Simulation summary

Al2Ca2O5 [Ima2, no. 46] by r2SCAN meta-GGA => LTC in the direction of easiest heat flow at room temperature from the phonon Boltzmann equation at the r2SCAN level 6.24 W/(m K)
GeIn2MgN4 [I-42m, no. 121] by r2SCAN meta-GGA => DOS effective mass of electrons mde 0.14 mₑ, valence-band DOS effective mass 2.13 mₑ, minimum energy separation to the next conduction band for states near the CBM 2.73 eV, effective electron mass mn* in the direction of lowest mass 0.14 mₑ, heaviest principal electron mass 0.17 mₑ, splitting between the spin-up and spin-down conduction band minima 0.00 eV